Computed values

Calculations on Ga on Ti's site in ZnTiN2 (space group Pna21) with r2SCAN, against HSE06's band edges yield a donor ionization energy of 3.13 eV, an energy of the defect's acceptor level (E_VBM = 0) of 0.41 eV and an energy separation between the deepest defect level and the nearest band edge of 0.41 eV.
With r2SCAN, against HSE06's band edges, we obtain for Mn on Sc's site in YSc3O6 (space group Ia-3) a donor ionization energy of 3.22 eV, an energy of the defect's acceptor level (E_VBM = 0) of 2.89 eV and an energy separation between the deepest defect level and the nearest band edge of 2.52 eV.
With a hydrogen-like model (on r2SCAN's band mass), we obtain for interstitial Ge in In3GaO6 (space group Ia-3) (remark: a hydrogen-like estimate) a donor ionization energy of 0.02 eV.
With r2SCAN+rVV10, against HSE06's band edges, we obtain for interstitial C in BiSbTe3 (space group R3m) a donor ionization energy of 0.40 eV and an energy separation between the deepest defect level and the nearest band edge of 0.24 eV.
With r2SCAN, against HSE06's band edges, we obtain for the As interstitial (As_i) in Bi2Si2O7 (space group C2/m, No. 12) a donor ionization energy of 1.21 eV, an energy of the defect's acceptor level (E_VBM = 0) of 2.27 eV and an energy separation between the deepest defect level and the nearest band edge of 1.29 eV.
With r2SCAN+rVV10, against HSE06's band edges, we obtain for interstitial H in Na3Li3Sb2 (space group P3m1) a donor ionization energy of 1.08 eV, an energy of the defect's acceptor level (E_VBM = 0) of 0.36 eV, an energy separation between the deepest defect level and the nearest band edge of 0.36 eV and a defect formation energy of interstitial hydrogen in the +1 charge state for EF at the top of the valence band of 0.96 eV.
With r2SCAN, against HSE06's band edges, we obtain for C-site Mn in B4C (space group Cm) a donor ionization energy of 2.24 eV, an energy of the defect's acceptor level (E_VBM = 0) of 2.84 eV and an energy separation between the deepest defect level and the nearest band edge of 1.56 eV.
Calculations on interstitial Cu in Ag2HgSnS4 (space group Pmn21) with a hydrogen-like model (on r2SCAN+rVV10's band mass) (remark: a hydrogen-like estimate) yield a donor ionization energy of 0.01 eV and an energy separation between the deepest defect level and the nearest band edge of 0.01 eV.